* orthorhombic strontium pyroniobate [No. 36]: r2SCAN+D3 static k value 44.3; vs experiment: static permittivity 48 (at 10 kHz)
* LiFe2Ir4Ga [I41/amd]: r2SCAN volume 13.2 Å³ per atom
* (11-20) trigonal CrCdTlCl6 surface [No. 149], 13.0 Å film: MACE-MPA-0 (machine-learned potential) surface energy σ 0.15 J/m2
* monoclinic Np2AcK3Te6 [No. 12]: r2SCAN+rVV10 cohesive energy 4.16 eV/atom, volumetric mass density 5.74 g/cm3
* trigonal GeSiO4 [No. 152]: r2SCAN (remark: signs depend on the cell's orientation) r11 Pockels coefficient -0.64 pm/V, r41 Pockels coefficient -0.20 pm/V
* orthorhombic Al9Pd2La3 [No. 71]: Meep, on r2SCAN contrast for dense lines and spaces on the mask 92.2 %, mask's best-focus shift between two pitches 13.3 nm
* monoclinic UNa2B2O7 [No. 15]: r2SCAN formation enthalpy -2.76 eV/atom
* tetragonal bismuth oxychloride: r2SCAN+rVV10 √⟨u²⟩ per Cartesian component for Bi at 298 K 0.087 Å, √⟨u²⟩ per Cartesian component for O at 298 K 0.085 Å, √⟨u²⟩ per Cartesian component for Cl at 298 K 0.108 Å
* hexagonal NiMg2Ca2As3 [No. 194]: r2SCAN electric field gradient Vzz at Ca -0.57 ×10²¹ V/m², (Vxx − Vyy)/Vzz at the Ca site 0.00, Ca quadrupolar coupling magnitude 0.566 MHz, frequency of the uppermost Ca NQR line 0.121 MHz, electric field gradient Vzz at Mg 0.57 ×10²¹ V/m², (Vxx − Vyy)/Vzz at the Mg site 0.00
* (010) orthorhombic ZnCaSrAsP surface [No. 36], terminated by Sr over As: r2SCAN surface energy σ 0.86 J/m2
* tetragonal Pd3YB [No. 99]: r2SCAN imaginary dielectric function ε2 (interband only) at 3 eV 11, imaginary dielectric function ε2 (interband only) at 5 eV 6.8
* orthorhombic Ta2TiC3 [No. 71]: r2SCAN formation enthalpy -0.85 eV/atom